First-principles data

With r2SCAN, we obtain for Ga2Pd3Y (space group P6_3/mmc, #194) a ⟨V_Bader⟩(Y) of 14.7 Å3, a ⟨V_Bader⟩(Pd) of 19.5 Å3 and a ⟨V_Bader⟩(Ga) of 14.7 Å3.

Calculations on Ni8PtV2 (space group C2/m, #12) with r2SCAN yield a ⟨V_Bader⟩(V) of 9.0 Å3, a ⟨V_Bader⟩(Ni) of 11.1 Å3 and a ⟨V_Bader⟩(Pt) of 17.0 Å3.

With r2SCAN, we obtain for Au5Cu (space group P4/mmm, #123) a ⟨V_Bader⟩(Cu) of 10.8 Å3 and a ⟨V_Bader⟩(Au) of 17.7 Å3.

Calculations on LaNi4Zn8 (space group I4/mmm, #139) with r2SCAN yield a ⟨V_Bader⟩(La) of 20.1 Å3, a ⟨V_Bader⟩(Ni) of 13.5 Å3 and a ⟨V_Bader⟩(Zn) of 13.9 Å3.